DFT results

Calculations on Na$_4$HI$_3$ (Pm$\bar{3}$m, cubic) with DFT-PBE (remark: doubtful) yield an effective mass of electrons of 0.44 m_e. With GLLB-SC, we obtain for PbZnS2 (P-4m2) an effective mass of electrons of 0.37 m_e. With AM05, we obtain for GeSi$_5$N$_8$ (Pm, monoclinic) (remark: doubtful) an effective mass of electrons of 0.52 m_e. With DFT-r2SCAN, we obtain for NaTaN2 (R-3m) (-2.4% biaxial strain in the (11-20) plane, other dimensions held) (remark: doubtful) an effective mass of electrons of 0.56 m_e.